Calculated properties

HSE06 multiphonon capture (equal parabolas, linear coupling) plus radiative capture run on Ca–O complex in Al16Ga18In2N36 finished: common logarithm of the hole capture coefficient Ch = -6.95 cm³/s